Simulation summary

CaPd2Bi (No. 225)
functional: DFT (r2SCAN)
unscreened Drude plasma frequency ħω_p: 5.13 eV
energy of the lowest-lying plasmon: 12.13 eV
solar absorptivity of the opaque material: 45 %
visible light transmission (VLT) through a 10 nm film: 21 %
mean imaginary part of the interband dielectric function from 800 to 2500 nm: 12